When holes in AuSrBaSb (F$\bar{4}$3m) is calculated with HSE06+SOC, the Seebeck coefficient at 600 K and a carrier concentration of 1e+18 cm⁻³ is 618 μV/K, the Seebeck coefficient at 600 K and a carrier concentration of 1e+19 cm⁻³ is 422 μV/K, the Seebeck coefficient at 600 K and a carrier concentration of 1e+20 cm⁻³ is 234 μV/K and the Seebeck coefficient at 600 K and a carrier concentration of 1e+21 cm⁻³ is 94 μV/K.

When cobalt sulfarsenide (P2$_{1}$3) is calculated with r2SCAN+SOC (remark: The undoped crystal's own electrons and holes change the coefficient by 10 μV/K or more up to 10¹⁸ per cm³ at 900 K, and the second set's often at heavier doping and lower temperature too. Those values hang on the gap, and on giving electrons and holes the same relaxation time. r2SCAN usually makes a gap too narrow. HSE06 gives these bands a gap of 1.72 eV), the S (undoped, 600 K) is 568 μV/K and the S (undoped, 900 K) is 271 μV/K.

We ran rMS-RPBEl on Fe$_{4}$Pd$_{3}$Pt (I4/mmm) (ferromagnetic (110) planes stacked antiferromagnetically) and found that its magnetization M is 0.00 μ_B/atom.

When ordered Ga$_{0.7}$Al$_{0.3}$ (P$\bar{1}$) is calculated with r2SCAN, the Ga 4s contribution to N(E$_{F}$) in states per eV per Ga atom is 0.093, the Ga 4p contribution to N(E$_{F}$) in states per eV per Ga atom is 0.23 and the Al 3p contribution to N(E$_{F}$) in states per eV per Al atom is 0.18.

When GeSiC (P3m1) is calculated with PBEsol (remark: without LO-TO splitting), the highest-frequency Γ mode without LO–TO splitting is 717 cm-1.

When ZnMn$_{3}$C (Pm$\bar{3}$m) is calculated with r2SCAN (remark: the magnetic order is undecided), the magnitude of the spin polarisation of the Fermi-level density of states is 13 % and the energy of the lowest non-ferromagnetic order relative to the ferromagnetic state is 2 meV per magnetic atom.

We ran r2SCAN with HSE06 band edges on a Mg antisite on the Zn site ($\mathrm{Mg_{Zn}}$) in ZnMg$_{2}$Se$_{2}$S (Cmc2$_{1}$) (at the chemical potential limit most favorable to the defect) and found that its E$_{form}$ (E$_{F}$ at midgap) is -0.10 eV.

We ran r2SCAN on Ni$_{16}$Zr$_{3}$Lu$_{5}$As$_{12}$ (P$\bar{6}$2m) and found that its barycentre of the filled part of the Ni 3d band referenced to the Fermi energy is -2.15 eV, its As 4s electron count per atom (filled states) is 1.5, its barycentre of the filled part of the As 4s band referenced to the Fermi energy is -12.55 eV, its As 4p electron count per atom (filled states) is 3.9 and its barycentre of the filled part of the As 4p band referenced to the Fermi energy is -4.83 eV.

We ran r2SCAN on ZrI2 (Pmn21) and found that its bandgap (r2SCAN, SOC not included) is 0.30 eV. Experimentally, it has a band gap of 0.1 eV (β (WTe2 type), approximate, electrical).

We ran HSE06 on B1 titanium carbide (uniaxial ε_[111] = +2%, ε$_{⊥}$ = 0) and found that its calculated band gap E$_{g}$ is 0.00 eV.

We ran r2SCAN on Ti$_{2}$ZrScAs$_{2}$ (I4mm) and found that its Sc 3d contribution to N(E$_{F}$) in states per eV per Sc atom is 0.34, its Zr 4d contribution to N(E$_{F}$) in states per eV per Zr atom is 0.63, its Ti 3d contribution to N(E$_{F}$) in states per eV per Ti atom is 0.56, its As 4s contribution to N(E$_{F}$) in states per eV per As atom is 0.003 and its As 4p contribution to N(E$_{F}$) in states per eV per As atom is 0.039.

When S at the O position ($\mathrm{S_{O}}$) in brookite titanium dioxide (8c (0.18, 0.51, 0.35)) is calculated with r2SCAN with HSE06 band edges (remark: further charges may be stable), the (0/+4) level relative to the valence band maximum is 2.35 eV and the (0/+4) level's depth below the conduction band minimum is 1.52 eV.

When chromium arsenate (Pnma) is calculated with r2SCAN+U, the electric field gradient V$_{zz}$ at Cr is -6.29 ×10²¹ V/m², the chromium electric field gradient (EFG) asymmetry parameter is 0.73, the absolute value of the nuclear quadrupole coupling constant of chromium is 22.8 MHz, the highest nuclear quadrupole resonance frequency of chromium is 12.4 MHz, the electric field gradient V$_{zz}$ at As is -5.50 ×10²¹ V/m² and the arsenic electric field gradient (EFG) asymmetry parameter is 0.47.

When Ir$_{3}$TiLa$_{2}$P$_{4}$ (P$\bar{4}$m2) is calculated with r2SCAN, the absolute value of the nuclear quadrupole coupling constant of titanium is 10.9 MHz and the highest nuclear quadrupole resonance frequency of titanium is 2.33 MHz.

When SrMn3O6 (Cc) is calculated with r2SCAN+U, the absolute difference between majority- and minority-spin VBM energies is 1.24 eV and the energy of the other spin channel's band edge above the conduction band minimum is 1.17 eV.

We ran r2SCAN on Zn$_{2}$Pt$_{3}$Hf$_{2}$ (C2/m) and found that its wavelength of the reflectance dip is 400 nm and its reflectance at the dip minimum is 35 %.

When Pt$_{3}$MgCa$_{2}$ (R$\bar{3}$m) is calculated with r2SCAN, the absolute value of the nuclear quadrupole coupling constant of magnesium is 12.4 MHz and the highest nuclear quadrupole resonance frequency of magnesium is 3.72 MHz.

We ran MN12-L on W$_{3}$As$_{4}$ (I4/mmm) and found that its mean density of states in a window of roughly ±0.2 eV centred on E$_{F}$ is 0.530 states/eV per atom.

When SmB6O8[B(OH)3](OH)5 (P-1, no. 2) is calculated with r2SCAN+rVV10, the hole effective mass at 16° from the a* axis is 4.3 m_e and the hole effective mass m$_{h}$* at 13° from [010] is 16 m_e.

We ran r2SCAN+SOC on holes in β-Zn$_{2}$BaP$_{2}$ (remark: The undoped crystal's own electrons and holes change the coefficient by 10 μV/K or more up to 10¹⁸ per cm³ at 300 K, up to 10¹⁹ at 600 K and up to 10²⁰ at 900 K, and the second set's often at heavier doping and lower temperature too. Those values, of which some even have their sign reversed, hang on the gap, and on giving electrons and holes the same relaxation time. r2SCAN usually makes a gap too narrow. HSE06 gives these bands a gap of 0.53 eV) and found that its (S²σ/τ)_max at T = 300 K is 8.9 ×10¹⁰ W/(m K² s), its (S²σ/τ)_max at T = 600 K is 35 ×10¹⁰ W/(m K² s) and its (S²σ/τ)_max at T = 900 K is 67 ×10¹⁰ W/(m K² s).

We ran r2SCAN+rVV10 on Sc$_{6}$AsS$_{5}$(010) (C2/m) (t$_{film}$ = 5.5 Å) and found that its work function φ is 2.78 eV.

When Y$_{2}$CuS$_{2}$O$_{14}$Te$_{2}$ (P$\bar{1}$) (at T = 600 K) is calculated with r2SCAN, the κ$_{ph}$ ∥ a is 1.6 W/(m·K), the κ$_{L}$,b is 1.1 W/(m·K) and the κ$_{ph}$ ∥ c is 1.2 W/(m·K).

When Mn$_{3}$ScC$_{2}$ (Amm2) is calculated with r2SCAN, the lightness in the CIE L*a*b* color space is 75, the CIELAB a* is 0.00, the b* is 3 and the chroma C* is 3.

We ran HSE06+SOC on electron transport in silicon monotelluride (Cmc2$_{1}$) and found that its Seebeck coefficient at 900 K and a carrier concentration of 1e+18 cm⁻³ is -484 μV/K, its Seebeck coefficient at 900 K and a carrier concentration of 1e+19 cm⁻³ is -362 μV/K, its Seebeck coefficient at 900 K and a carrier concentration of 1e+20 cm⁻³ is -178 μV/K and its Seebeck coefficient at 900 K and a carrier concentration of 1e+21 cm⁻³ is -84 μV/K.

We ran r2SCAN on YScIr (Pnma) and found that its abs. cross section per particle volume (small sphere in water, 400–700 nm) is 14 μm²/μm³ and its abs. cross section per particle volume (small sphere in water, 700–1350 nm) is 5.7 μm²/μm³.

When Zr$_{6}$K$_{2}$O$_{13}$ (C2/m) is calculated with r2SCAN, the energy spacing of the two uppermost valence bands is 0.00 eV.

When HfOS (P4/nmm) is calculated with r2SCAN, the C$_{11}$ is 311 GPa, the C$_{12}$ is 142 GPa, the C$_{13}$ is 123 GPa, the C$_{33}$ is 289 GPa, the C$_{44}$ is 103 GPa and the C$_{66}$ is 115 GPa.

We ran r2SCAN+rVV10 on C$_{8}$H$_{5}$CuN$_{2}$O$_{2}$ (P2$_{1}$/c) and found that its electron effective mass is 1.80 m_e.

When electron transport in pyrite-type lead dioxide is calculated with HSE06+SOC (remark: Its coefficient falls faster with doping than any band allows, so the sums have failed), the (S²σ/τ)_max at T = 300 K is 0.77 ×10¹⁰ W/(m K² s), the (S²σ/τ)_max at T = 600 K is 2.7 ×10¹⁰ W/(m K² s) and the (S²σ/τ)_max at T = 900 K is 4.8 ×10¹⁰ W/(m K² s).

We ran r2SCAN+U+rVV10 on MnCo$_{2}$O$_{6}$ (Cmce) and found that its electron effective mass is 2.50 m_e.

We ran HSE06 on holes in Dy2O2(CN2) (P-3m1) and found that its Seebeck coefficient at 300 K and a carrier concentration of 1e+18 cm⁻³ is 721 μV/K, its Seebeck coefficient at 300 K and a carrier concentration of 1e+19 cm⁻³ is 522 μV/K, its Seebeck coefficient at 300 K and a carrier concentration of 1e+20 cm⁻³ is 324 μV/K and its Seebeck coefficient at 300 K and a carrier concentration of 1e+21 cm⁻³ is 130 μV/K.

We ran r2SCAN on Pd$_{12}$Mo(001) (Im$\bar{3}$) (t$_{film}$ = 7.3 Å) and found that its E$_{surf}$ is 1.80 J/m2.